- Ge1 Rh1 Zr1 (space group P-62m): r2SCAN meta-GGA volume 16.6 Å³/atom
- Ga2 Mn1 Rh4 V1 (space group P4/mmm): r2SCAN meta-GGA mean Bader basin volume (V) 9.2 Å³, mean Bader basin volume (Mn) 10.1 Å³, mean Bader basin volume (Rh) 16.8 Å³, mean Bader basin volume (Ga) 11.4 Å³